orthorhombic Mg2ZnAs2 [Ibam] / r2SCAN / shear modulus 32.6 GPa / Young's modulus 83.6 GPa / Poisson ratio 0.28 / density 4.44 g/cm³ / hydrostatic bulk modulus 64.3 GPa / universal anisotropy index 1.7
triclinic C18H16O4S2 [P-1] / r2SCAN+rVV10 / mean electron effective mass 13.00 m_e
rhombohedral BaAuZn2 [R3m] / r2SCAN / states at the Fermi level 0.49 per eV per atom
tetragonal V2PdAu [P4/mmm] / r2SCAN+SOC / density of states within about 0.2 eV of the Fermi level 1.000 states/eV per atom / mean Fermi velocity 2.960 10⁵ m/s
monoclinic Ba3Rh2Zn4 [C2/m] / r2SCAN / unscreened plasma energy of free electrons 2.75 eV / least unscreened plasma energy over polarisations 2.32 eV / lowest plasmon 9.68 eV / plasmonic quality −ε1/ε2 at 633 nm 0.21 / sunlight absorbed by an opaque piece 42 % / daylight through a 10 nm film 30 %
monoclinic Ca3Y2TaN6 [C2/m] / r2SCAN / elastic constant (C44) 82.6 GPa / elastic constant (C55) 85.2 GPa / elastic constant (C66) 103 GPa / elastic constant (C15) 0.9 GPa / elastic constant (C25) -2.2 GPa / elastic constant (C35) -1.9 GPa
triclinic CsAsBrF3 [P-1] / r2SCAN / elastic constant (C44) 5.2 GPa / elastic constant (C55) 4.3 GPa / elastic constant (C66) 5.7 GPa / elastic constant (C14) 0.7 GPa / elastic constant (C15) -1.4 GPa / elastic constant (C16) 1.2 GPa
rhombohedral KScSeS [R3m] / HSE06 / calculated band gap 2.5 eV